Within PBEsol, GaAl6Sb3As4 (C2/m) is found to have a DOS near EF (about ±0.4 eV) of 0.360 states/eV per atom.
Within r2SCAN, Sc2MgAu (P4/mmm) is found to have a Sc–Au nearest-neighbor distance of 2.98 Å and a Sc–Mg nearest-neighbor distance of 2.98 Å.